{"formula": "MnAuS2", "sg": "#166", "xc": "r²SCAN", "remark": "the magnetic order is undecided", "net moment per formula unit [μB]": 4.0}
{"formula": "LaMg3N3", "sg": "#62", "xc": "r²SCAN", "net moment per formula unit [μB]": 0.00}
{"formula": "Mn2CoNi", "sg": "#47", "xc": "GGA-PBE", "net moment per formula unit [μB]": 0.00}
{"formula": "Cs2BaEuCl6", "sg": "#225", "xc": "r²SCAN", "net moment per formula unit [μB]": 7.0}